AlMg8 (I4/mmm, tetragonal) by r2SCAN → number of electrons in occupied 3p states per Al atom 3.7, occupied Al 3p band centre relative to EF -2.47 eV
Ti4Fe3Pt (P4/mmm) by r2SCAN → number of electrons in occupied 3d states per Ti atom 2.9, occupied Ti 3d band centre relative to EF -2.20 eV, number of electrons in occupied 3d states per Fe atom 6.9, occupied Fe 3d band centre relative to EF -2.07 eV, number of electrons in occupied 5d states per Pt atom 8.8, occupied Pt 5d band centre relative to EF -4.77 eV